Calculated properties

We ran r2SCAN on D03 Fe₃Ga and found that its density of states within about 0.4 eV of the Fermi level is 0.747 states/eV per atom, its spin polarisation near the Fermi level is -55.61 % and its largest spin moment on one atom is 2.719 μB. In experiments on it, the ordered moment is 1.5 μB (for Fe, 298 K, site A).

When As₄Y₃ (space group I4̄3d) is calculated with BLYP, the density of states within about 0.4 eV of the Fermi level is 0.636 states/eV per atom.

We ran HSE06 on ordered Si₄Sn₀.₅Ge₂.₅C (space group Fmm2) (+2.25% shear strain between [100] and [010]) and found that its density of states within about 0.4 eV of the Fermi level is 0.046 states/eV per atom.

We ran r²SCAN+SOC on Mn substituting for Ta (14-fold site) in Ta3W2Mo4 (space group P-3m1) (1 in 12) and found that its density of states within about 0.4 eV of the Fermi level is 0.458 states/eV per atom.

We ran r2SCAN on a Nb_Mo center (8-fold site) in Mo₃Ti₂ (space group R3̄m) (1 in 21) and found that its density of states within about 0.4 eV of the Fermi level is 1.011 states/eV per atom.

We ran r2SCAN on a neutral F vacancy in AgTeF6 (space group Fm-3m) (32-atom cell) and found that its density of states within about 0.4 eV of the Fermi level is 0.152 states/eV per atom.

When Ti substituting for Pd in TaPd (space group P4/nmm) (1 in 16) is calculated with HSE06, the density of states within about 0.4 eV of the Fermi level is 0.480 states/eV per atom.

We ran PBEsol on Ta6AlGa (space group C2/m) (2 + 2 superlattice) and found that its density of states within about 0.4 eV of the Fermi level is 0.589 states/eV per atom.